With r2SCAN-L, we obtain for CaB2C2 in I4/mcm a mean shielding of ¹³C of 60.8 ppm and a spread of ¹³C's shielding between its sites of 0 ppm. With HSE06 + SOC, we obtain for electrons in Mg2ZnO3 in Cmc21 a Seebeck coefficient at 300 K (doping 1e+18 per cm³) of -356 μV/K, a Seebeck coefficient at 300 K (doping 1e+19 per cm³) of -171 μV/K and a Seebeck coefficient at 300 K (doping 1e+20 per cm³) of -49 μV/K.